Computed values

Pd<sub>5</sub>Pt<sub>2</sub>Au<sub>2</sub> (space group P-1) by DFT-r2SCAN → density of electronic states at ε<sub>F</sub> 1.23 per eV per atom
Hf<sub>3</sub>NbC<sub>2</sub>N<sub>2</sub> (space group R-3m) by DFT-r2SCAN → density of electronic states at ε<sub>F</sub> 0.28 per eV per atom
Y3InN2 (space group P63/mmc) by DFT-r2SCAN → density of electronic states at ε<sub>F</sub> 0.32 per eV per atom
Ba<sub>2</sub>Pd<sub>4</sub>PtSn<sub>3</sub> (space group P-4m2) by DFT-r2SCAN → density of electronic states at ε<sub>F</sub> 0.61 per eV per atom
YAg6Ge2 (space group P4/mmm) by DFT-r2SCAN → density of electronic states at ε<sub>F</sub> 0.31 per eV per atom
Y<sub>4</sub>PdPt<sub>3</sub> (space group Pm) by DFT-r2SCAN → density of electronic states at ε<sub>F</sub> 0.58 per eV per atom
La<sub>4</sub>Ga<sub>3</sub> (space group R-3m) by DFT-r2SCAN → density of electronic states at ε<sub>F</sub> 1.13 per eV per atom
LaRhH<sub>2</sub> (space group P4/mmm) by DFT-r2SCAN → density of electronic states at ε<sub>F</sub> 0.35 per eV per atom